Simulation summary

r²SCAN+rVV10 predicts that AgZn2O(BO3) (P1) has a conventional cell volume of 438.7 Å³, a number of formula units Z of 4 and a volume per atom of 13.71 Å³.

r2SCAN meta-GGA gives CuGa2S3I (#1) a volume of the unit cell (Z = 1) of 157.5 Å³.

rev-vdW-DF2 gives WSTe (#186) a volume of the unit cell (6 atoms) of 127.4 Å³.

GFN1-xTB (tight binding) predicts that TaSi3C4 (R3m) has a cell volume V (hexagonal axes, Z = 3) of 285.6 Å³.

r²SCAN+U predicts that LuCr2Mo5O12 (R3) has a unit cell volume (hexagonal axes, 60 atoms) of 696.6 Å³.

HSE06 hybrid DFT predicts that BaSnTeO6 (#149) has a unit cell volume (Z = 1) of 142.7 Å³.

r2SCAN meta-GGA predicts that La2Ru3PtGe4 (#115) has a unit cell volume of 189.0 Å³ and a number of formula units Z of 1.

DFT (PBE) gives Sc2InAlN4 (#10) a unit cell volume of 89.31 Å³ and a number of formula units Z of 1.